tetragonal PtIn4Ga in I41/amd
functional: r²SCAN
R(450 nm): 76 %
R(550 nm): 72 %
R(633 nm): 69 %
R(650 nm): 67 %

rhombohedral GaPBr in R-3m
functional: r2SCAN+rVV10
n-type DOS effective mass: 0.70 m₀
conduction band effective density of states N_c at room temperature: 1.5e+19 cm⁻³
spacing of the two lowest CBs: 1.01 eV
valence-band hole effective mass: 0.96 m₀
m*_DOS,h: 1.7 m₀
effective density of states at the valence band edge at room temperature: 5.6e+19 cm⁻³